formula & symmetry & theory & result \\
\hline
K2TeOF4 & Cmcm & r2SCAN+rVV10 & unit-cell volume (32 atoms) 537.3 Å³ \\
NaBa3SrSiS4 & I-4 & r2SCAN & conventional cell volume 2430 Å³; number of atoms in the cell 80; volume per atom 30.37 Å³ \\
NaLuBr4 & P2/c & r2SCAN+rVV10 & unit cell volume 365.8 Å³; number of formula units Z 2 \\
V12PdPt3 & Pmmm & r2SCAN & cell volume (Z = 1) 220.2 Å³; volume per atom 13.76 Å³ \\
SrPa2Cl11 & I4/mcm & r2SCAN+rVV10 & cell volume (Z = 4) 1858 Å³ \\
gamma-titanium monoaluminide & - & OFR2 & unit cell volume 31.75 Å³; number of atoms in the cell 2 \\
gallium bromide & P2_1/c & SCAN & volume of the conventional unit cell 541.4 Å³; number of atoms in the cell 16; volume per atom 33.84 Å³ \\
Rb2K3IrO6 & C2/m & r2SCAN & volume of the unit cell 427.9 Å³; number of formula units Z 2 \\
scandium disilicide & Cmcm & PET-OMat-S (machine-learned potential) & unit cell volume 201.8 Å³; number of formula units Z 4; volume per atom 16.81 Å³ \\
HfTi2 & P6/mmm & r2SCAN & conventional cell volume (3 atoms) 57.36 Å³ \\
chromium monoboride & Pnma & LDA & cell volume 63.73 Å³; number of formula units Z 4 \\
Li15Sb2As3 & P6_3/mmc & r2SCANh & unit-cell volume 697.2 Å³; number of atoms in the cell 40 \\
Ni(NO3)2 & P-1 & r2SCAN+U+rVV10 & unit cell volume (Z = 2) 200.2 Å³ \\
NiZn13 & C2/m & r2SCAN & cell volume V (28 atoms) 387.7 Å³; volume per atom 13.85 Å³ \\
TiMoRu2 & P4/mmm & PET-MAD-S 1.6 (machine-learned potential) & conventional cell volume 58.41 Å³; number of atoms in the cell 4; volume per atom 14.60 Å³ \\
Nb2RuMo4 & R3m & PBEsol & conventional cell volume (hexagonal axes) 327.8 Å³; number of atoms in the cell 21; volume per atom 15.61 Å³ \\